Task: estimate the GGA-PBEsol result for rock-salt indium monophosphide in Fm-3m.
Answer: cell volume (Z = 4) 162.2 Å³

Task: estimate the PET-OMAD-S (machine-learned potential) result for Sn₂CGe in P-4m2.
Answer: unit cell volume 172.1 Å³ and number of atoms in the cell 8

Task: estimate the PET-OMat-S (machine-learned potential) result for PdAuNiSn₂ in P3m1.
Answer: cell volume V 94.60 Å³ and number of formula units Z 1

Task: estimate the r²SCAN result for Gd₃Y₂Pt₂Sb in I-42m.
Answer: volume of the unit cell 835.2 Å³ and number of formula units Z 4

Q: What does r²SCAN give for CuYS₂ in P-4m2?
A: The cell volume (4 atoms) is 92.61 Å³.

Task: estimate the r²SCAN result for Cr₂Nb₁₃O₁₅ in C2/m.
Answer: unit cell volume (Z = 2) 731.4 Å³

Task: estimate the GFN1-xTB (tight binding) result for SiC (carborundum) in R-3m.
Answer: unit cell volume (hexagonal axes, 24 atoms) 293.1 Å³

Q: What does PET-OMAD-S (machine-learned potential) give for Ga₃B₃As₄Sb₂ in P3m1?
A: The volume of the unit cell (Z = 1) is 233.4 Å³.

Task: estimate the r²SCAN result for TlAg₂GaSe₄ in I-4.
Answer: cell volume V 432.6 Å³ and number of formula units Z 2

Q: What does GGA-PBE give for Ni₆PGaSn in P-6?
A: The volume of the unit cell (Z = 1) is 113.8 Å³.

Q: What does MACE-MPA-0 (machine-learned potential) give for SrTi2ZrO6 in P4/mmm?
A: The unit cell volume (10 atoms) is 118.2 Å³ and the volume per atom is 11.82 Å³.

Task: estimate the rev-vdW-DF2 result for Zr₄NiPd₃Sb₄ in Fmm2.
Answer: volume of the unit cell 1063 Å³, number of atoms in the cell 48 and volume per atom 22.14 Å³

Task: estimate the r²SCAN+rVV10 result for LaRhS₃ in Pnma.
Answer: cell volume (20 atoms) 386.8 Å³ and volume per atom 19.34 Å³

Task: estimate the TPSS result for LuH₃O₃ in P6₃ (remark: doubtful: the cell may not be fully relaxed).
Answer: volume of the unit cell 108.1 Å³ and number of formula units Z 2

Q: What does r²SCAN give for La₄MgZn₂ in R-3m?
A: The conventional cell volume (hexagonal axes) is 621.8 Å³ and the number of atoms in the cell is 21.

Q: What does r²SCAN+rVV10 give for NbPTe₃Se in Cmmm?
A: The volume of the unit cell is 652.3 Å³ and the number of atoms in the cell is 24.

Q: What does PBE+U give for Fe₂AlO₄ in R3m?
A: The cell volume (hexagonal axes) is 883.7 Å³ and the number of formula units Z is 12.

Q: What does BEEF-vdW give for TaVPt2Al2 in P-4m2?
A: The unit-cell volume is 107.7 Å³ and the number of formula units Z is 1.

Q: What does r²SCAN give for Ag₂NiAl₃ in P3m1?
A: The conventional cell volume (6 atoms) is 91.23 Å³.

Task: estimate the WC result for Cs₂CdGeCl₆ in Fm-3m.
Answer: volume of the unit cell (Z = 4) 1145 Å³ and volume per atom 28.64 Å³

Q: What does PET-OMat-S (machine-learned potential) give for Pt₂ZnSi₂ in C2/m?
A: The cell volume (10 atoms) is 163.9 Å³.

Task: estimate the r²SCAN+rVV10 result for ScPuCl₆ in C2/m.
Answer: conventional cell volume (Z = 2) 435.8 Å³

Q: What does r²SCAN+D3(BJ) give for Hf3TiS6Se2 in Cm?
A: The unit cell volume is 533.5 Å³, the number of formula units Z is 2 and the volume per atom is 22.23 Å³.

Q: What does r²SCAN give for Y₆Zn₂AlIn₃ in I4mm?
A: The unit-cell volume is 592.5 Å³ and the number of atoms in the cell is 24.

Task: estimate the GGA-PBEsol result for MgHfTiO5 in Cmc21.
Answer: cell volume (32 atoms) 390.2 Å³

Q: What does r²SCAN+U give for MgV₂O₃ in P6₃/mcm?
A: The cell volume (Z = 2) is 117.7 Å³.

Q: What does GGA-PBEsol give for In₅AlP₄As₂ in P3m1?
A: The volume of the conventional unit cell (12 atoms) is 304.7 Å³.

Task: estimate the r²SCANh result for La8BiGa15O36 in Cm.
Answer: cell volume 1597 Å³ and number of atoms in the cell 120

Task: estimate the r²SCAN result for LaCo₂Al₉ in P6/mmm.
Answer: cell volume V 204.6 Å³ and number of atoms in the cell 12

Q: What does PET-OMat-S (machine-learned potential) give for YCoAl₄ in Cmcm?
A: The unit cell volume (Z = 4) is 414.1 Å³.

Q: What does GGA-PBEsol give for Pb2SnS3 in Immm?
A: The conventional cell volume (Z = 2) is 300.6 Å³.

Q: What does rMS-RPBEl give for Ti₂AlC MAX phase in P6₃/mmc?
A: The unit cell volume (8 atoms) is 112.4 Å³.